First-principles data

CuZn(110)/Mg-terminated KMgF3(001) interface | r²SCAN+rVV10 with HSE06 band edges | n-type Schottky barrier height: 4.83 eV
K2Y4Cu4S9 (No. 12) | r2SCAN | average electron effective mass: 0.73 m0
C11H16BNO4 (No. 4) | r²SCAN+rVV10 | average volume per atom: 8.7 Å^3/atom
Ir2ZnGa (P4/mmm) | r2SCAN | shear modulus G: 108 GPa | elastic modulus (E): 281 GPa | Poisson ratio: 0.31 | mass per unit volume: 15.8 g cm⁻³ | modulus of hydrostatic compression: 242 GPa | A^U: 0.07
Na2TlIn3I6 (No. 12) | r²SCAN+rVV10 | E above hull: 47 meV atom⁻¹ | cohesion energy: 2.60 eV atom⁻¹ | mass per unit volume: 4.87 g cm⁻³ | DFT+SOC formation energy: -0.799 eV atom⁻¹
F-43m TiNiSn(110) on a P-4m2 AlInAs2(100) [zincblende (110)] substrate | r²SCAN+rVV10 | interfacial work of separation: 2.50 J m-2 | shortest nearest-neighbor distance across the interface: 2.35 Å | interfacial dipole shift: 0.07 eV
CuPN2 (I-42d), -2.4% uniaxial strain along [001] | mTASK | average electron effective mass: 0.37 m0
Gd2WO6 (No. 13) | r²SCAN and HSE06 | ε_inf: 4.34 | ε0 − ε∞: 17.1 | real part of the refractive index: 2.08 | birefringence Δn: 0.090 | reflectance in the transparent region below the gap: 0.123 | electronic polarizability αe: 14.6 Å³ per formula unit
HfTiTa2Si8 (No. 3) | PBEsol | formation energy: -0.59 eV atom⁻¹
Ibam Na3AgO2(110) on a P4/nmm LaOCl(001) substrate | r²SCAN+rVV10 | interfacial work of separation: 0.41 J m-2 | shortest nearest-neighbor distance across the interface: 2.34 Å | interfacial dipole shift: -1.73 eV
Ta6C5 (No. 151) | r2SCAN | Ta 5d projected DOS at the Fermi level (states/eV per Ta atom): 0.36 | C 2p projected DOS at the Fermi level (states/eV per C atom): 0.094
Ga2Al3O8 (No. 12), ε_biax = +2% in the (010) plane | r2SCAN | lowest q = 0 optical phonon frequency ν_opt (minus sign if imaginary): 163.5 cm⁻¹